Pd₃Y₂Ca in P4/mmm, no. 123 by r²SCAN -> calculated electronic band gap 0.00 eV